First-principles data

Compound; Symmetry; System; Theory; Remark; Result; lab value
ZnTi3N2; P63/mmc; -; PBEsol+DMFT at 600 K with a fixed double counting; -; "minimum of the magnetic-ion character at the VBM and at the CBM (DMFT, 0 if gapless or if the gap is set by a wide band) 0.00 %; electronic heat capacity coefficient by DMFT 5.94 mJ/(mol K²)"; -
PtCu2Al6; Immm; -; r2SCAN meta-GGA; -; "energy above hull (E_hull) 0.0 meV per atom; cohesive energy (E_coh) 4.36 eV/atom; electronic DOS g(E_F) 0.31 per eV per atom; bare Sommerfeld coefficient 6.66 mJ/(mol K²); density 5.50 g/cm³; formation energy with SOC -0.464 eV/atom"; -
TiPb₃O₅; P2₁, No. 4; -; self-consistent phonons (a learned potential corrected by r²SCAN, on DFT's structure as the potential relaxed it when warm); -; "S_vib (300 K, SCPH, r2SCAN-corrected MLIP) 268.2 J/(mol K); SCPH phonon free energy at 300 K using a machine-learned potential corrected to r2SCAN -0.2 meV per atom; volume at 300 K from SCPH with an r2SCAN-corrected machine-learned potential 18.22 A^3/atom; anharmonicity measure σ at 300 K from SCPH with an r2SCAN-corrected potential 0.274"; -
Co₆Ti₂B; Fm3̄m, No. 225; -; r2SCAN meta-GGA; -; "energy above hull (E_hull) 50 meV per atom; cohesive energy (E_coh) 5.15 eV/atom; electronic DOS g(E_F) 0.25 per eV per atom; bare Sommerfeld coefficient 5.31 mJ/(mol K²); density 7.89 g/cm³"; -
BaSiAs₂; I4̄2d, No. 122; -; r²SCAN+rVV10; -; "vibrational entropy S_vib at T = 50 K 21.6 J/(mol K); vibrational entropy S_vib at T = 100 K 56.4 J/(mol K); vibrational entropy S_vib at T = 200 K 108.4 J/(mol K); vibrational entropy S_vib at T = 298 K 144.0 J/(mol K); vibrational entropy S_vib at T = 600 K 210.4 J/(mol K); vibrational entropy S_vib at T = 1000 K 260.8 J/(mol K)"; -
Al₂RhTi; P6̄m2, No. 187; -; PET-OMAD-S (machine-learned potential); -; "lowest zone-center optical phonon frequency (negative if imaginary) 129.9 cm^-1; average linear CTE at 300 K 12.94 ppm/°C; CTE perpendicular to c at 300 K 9.061 ppm/°C; c-axis coefficient of thermal expansion (CTE) at 300 K 20.69 ppm/°C; Gruneisen gamma at 300 K 1.859; heat capacity at 300 K under constant pressure 92.24 J/(mol K)"; -
a-SiTeSe (atomic ratio Si:Te:Se = 21:49:30); -; -; r²SCAN+rVV10; a learned potential made the glass; "vibrational contribution to the entropy at 300 K 5.11 k_B per atom; vibrational zero-point energy 29.2 meV per atom"; -
Ba2GaGeTe5; Cmc21; -; r²SCAN+rVV10; -; "energy above hull (E_hull) 81 meV per atom; cohesive energy (E_coh) 3.70 eV/atom; electronic DOS g(E_F) 0.36 per eV per atom; bare Sommerfeld coefficient 7.65 mJ/(mol K²); density 5.72 g/cm³; formation energy with SOC -1.029 eV/atom"; -
Rb2CuMnI6; Cm; -; r²SCAN+U+rVV10; -; "energy above hull (E_hull) 58 meV per atom; electronic DOS g(E_F) 0.10 per eV per atom; bare Sommerfeld coefficient 2.2 mJ/(mol K²); density 4.62 g/cm³; formation energy with SOC -0.932 eV/atom"; -
SrLa2S2F4; I4/mmm; -; r2SCAN meta-GGA; -; "vibrational entropy S_vib at T = 50 K 18.9 J/(mol K); vibrational entropy S_vib at T = 100 K 74.7 J/(mol K); vibrational entropy S_vib at T = 200 K 181.8 J/(mol K); vibrational entropy S_vib at T = 298 K 261.0 J/(mol K); vibrational entropy S_vib at T = 600 K 410.4 J/(mol K); vibrational entropy S_vib at T = 1000 K 522.9 J/(mol K)"; -
Cr₃Se₄; R3̄, No. 148; -; PBEsol+DMFT; -; electronic specific heat coefficient C_el/T 12.054 mJ/(mol K²); -
CrBi₂SbS₆; P2₁/m, No. 11; -; PET-OMat, harmonic, on a structure that the potential relaxed and DFT didn't; -; "upper-to-lower edge frequency ratio of the lowest phonon band gap (machine-learning potential, 1 if no gap) 1; MLIP zero-point energy E_ZPE 32.1 meV per atom; vibrational entropy at 298 K from a machine-learning potential 353 J/(mol K)"; -
SnCrAgSe₄; Imma, No. 74; -; r2SCAN meta-GGA; -; "vibrational entropy S_vib at T = 50 K 34.3 J/(mol K); vibrational entropy S_vib at T = 100 K 97.3 J/(mol K); vibrational entropy S_vib at T = 200 K 195.3 J/(mol K); vibrational entropy S_vib at T = 298 K 259.7 J/(mol K); vibrational entropy S_vib at T = 600 K 378.7 J/(mol K); vibrational entropy S_vib at T = 1000 K 467.6 J/(mol K)"; -
Ta₅Ge₃; I4/mcm, No. 140; -; r2SCAN meta-GGA; -; "mass-specific heat capacity at 300 K 0.173 J/(g K); electronic heat capacity 2.4 J/(mol K)"; -
CrGaZnO₄; Imma, No. 74; -; r²SCAN+U; -; "heat capacity at 50 K and constant volume 11.9 J/(mol K); heat capacity at 100 K and constant volume 42.0 J/(mol K); heat capacity at 200 K and constant volume 97.3 J/(mol K); heat capacity at 298 K and constant volume 128.8 J/(mol K); heat capacity at 600 K and constant volume 161.0 J/(mol K); heat capacity at 1000 K and constant volume 169.4 J/(mol K)"; -
cubic Laves phase Ru₂Th; -; -; r2SCAN meta-GGA; -; "vibrational entropy S_vib at T = 50 K 23.7 J/(mol K); vibrational entropy S_vib at T = 100 K 57.9 J/(mol K); vibrational entropy S_vib at T = 200 K 103.8 J/(mol K); vibrational entropy S_vib at T = 298 K 132.3 J/(mol K); vibrational entropy S_vib at T = 600 K 183.9 J/(mol K); vibrational entropy S_vib at T = 1000 K 222.0 J/(mol K)"; -
Ca₅Si₃; I4/mcm, No. 140; -; r2SCAN meta-GGA; -; "heat capacity at 50 K and constant volume 45.6 J/(mol K); heat capacity at 100 K and constant volume 120.0 J/(mol K); heat capacity at 200 K and constant volume 172.8 J/(mol K); heat capacity at 298 K and constant volume 186.4 J/(mol K); heat capacity at 600 K and constant volume 196.0 J/(mol K); heat capacity at 1000 K and constant volume 198.4 J/(mol K)"; -
VPd; P4/mmm; -; PBEsol+DMFT; -; electronic specific heat coefficient C_el/T 6.950 mJ/(mol K²); -
AcTlI; R3̄m, No. 166; -; r²SCAN+rVV10; -; "vibrational entropy S_vib at T = 50 K 37.5 J/(mol K); vibrational entropy S_vib at T = 100 K 78.9 J/(mol K); vibrational entropy S_vib at T = 200 K 127.8 J/(mol K); vibrational entropy S_vib at T = 298 K 157.2 J/(mol K); vibrational entropy S_vib at T = 600 K 209.1 J/(mol K); vibrational entropy S_vib at T = 1000 K 247.2 J/(mol K)"; -
HgCu₂GeSeS₃; Cm, No. 8; -; r2SCAN meta-GGA; -; "heat capacity at 50 K and constant volume 66.4 J/(mol K); heat capacity at 100 K and constant volume 120.8 J/(mol K); heat capacity at 200 K and constant volume 169.6 J/(mol K); heat capacity at 298 K and constant volume 184.8 J/(mol K); heat capacity at 600 K and constant volume 195.2 J/(mol K); heat capacity at 1000 K and constant volume 198.4 J/(mol K)"; -
Mg₂Sc; P6/mmm, No. 191; -; r2SCAN meta-GGA; -; "energy above hull (E_hull) 26 meV per atom; cohesive energy (E_coh) 2.49 eV/atom; electronic DOS g(E_F) 0.86 per eV per atom; bare Sommerfeld coefficient 6.06 mJ/(mol K²); density 2.21 g/cm³"; -
Au₂PtY₅; Pbam, No. 55; -; r2SCAN meta-GGA; -; "energy above hull (E_hull) 41 meV per atom; cohesive energy (E_coh) 4.98 eV/atom; electronic DOS g(E_F) 0.83 per eV per atom; bare Sommerfeld coefficient 15.76 mJ/(mol K²); density 8.43 g/cm³; formation energy with SOC -0.859 eV/atom"; -
antifluorite Rb₂O; -; -; harmonic phonons in HSE06 (as a correction to r²SCAN's); -; "HSE06 vibrational entropy S_vib at 298 K 130.8 J/(mol K); isochoric phonon heat capacity at 298 K (harmonic, HSE06 hybrid functional) 72.3 J/(mol K); high-to-low edge ratio of the lowest-lying vibrational band gap with the HSE06 hybrid functional (1 for a gapless spectrum) 1; maximum HSE06 phonon frequency at Γ (no NAC) 166 cm^-1; wavenumber of the largest imaginary mode at the HSE06 level (written as negative, 0 if absent) 0 cm^-1; lowest zone-center optical phonon frequency (HSE06, imaginary shown as negative) 105 cm^-1"; heat capacity = 74 J/(mol K) (298.15 K)
Ca3Au; Pnma; -; r2SCAN meta-GGA; -; "energy above hull (E_hull) 1 meV per atom; cohesive energy (E_coh) 2.92 eV/atom; electronic DOS g(E_F) 0.87 per eV per atom; bare Sommerfeld coefficient 8.24 mJ/(mol K²); density 4.00 g/cm³; formation energy with SOC -0.512 eV/atom"; -
In₇Cu₅Mg; Imm2, No. 44; -; r2SCAN meta-GGA; -; "energy above hull (E_hull) 102 meV per atom; cohesive energy (E_coh) 2.91 eV/atom; electronic DOS g(E_F) 0.28 per eV per atom; bare Sommerfeld coefficient 8.6 mJ/(mol K²); density 7.81 g/cm³"; -
Ir₄ScB₄; P4₂/nmc, No. 137; -; r2SCAN meta-GGA; -; "energy above hull (E_hull) 91 meV per atom; cohesive energy (E_coh) 6.86 eV/atom; electronic DOS g(E_F) 0.42 per eV per atom; bare Sommerfeld coefficient 8.91 mJ/(mol K²); density 13.65 g/cm³; formation energy with SOC -0.475 eV/atom"; -
PtK₃P₂; C2/c, No. 15; -; r²SCAN+rVV10; -; "energy above hull (E_hull) 48 meV per atom; cohesive energy (E_coh) 3.20 eV/atom; electronic DOS g(E_F) 0.13 per eV per atom; bare Sommerfeld coefficient 1.86 mJ/(mol K²); density 3.65 g/cm³; formation energy with SOC -0.523 eV/atom"; -
GaIr₂Nb; I4/mmm, No. 139; -; PBEsol+DMFT; -; electronic specific heat coefficient C_el/T 3.168 mJ/(mol K²); -
VSnS3Se; P3m1; on the lattice of VPtS3Se; PBEsol+DMFT; -; electronic specific heat coefficient C_el/T 29.208 mJ/(mol K²); -
HgHf₂; I4/mmm, No. 139; -; r2SCAN meta-GGA; -; "vibrational entropy S_vib at T = 50 K 25.5 J/(mol K); vibrational entropy S_vib at T = 100 K 61.8 J/(mol K); vibrational entropy S_vib at T = 200 K 108.9 J/(mol K); vibrational entropy S_vib at T = 298 K 137.7 J/(mol K); vibrational entropy S_vib at T = 600 K 189.6 J/(mol K); vibrational entropy S_vib at T = 1000 K 227.7 J/(mol K)"; -
D023 Al₃Zr; -; -; r2SCAN meta-GGA; -; "λ_e-ph 0.18; share of the total EPC constant due to the three lowest-frequency phonon branches 16 %; T_c 0.00 K; T_c^aniso 0.00 K; renormalized Sommerfeld coefficient γ_0(1 + λ_ep) 2.6 mJ/(K² mol of formula units); D(E_F) including both spins 0.24 per eV per atom"; Sommerfeld coefficient = 2.7 mJ/(mol K²) (tetragonal)
AlTi₄Ge₆Si; Pmm2, No. 25; double counting: fixed, bands: pbesol, kelvin: 600; PBEsol+DMFT at 600 K with a fixed double counting; -; "minimum of the magnetic-ion character at the VBM and at the CBM (DMFT, 0 if gapless or if the gap is set by a wide band) 0.00 %; electronic heat capacity coefficient by DMFT 8.3 mJ/(mol K²)"; -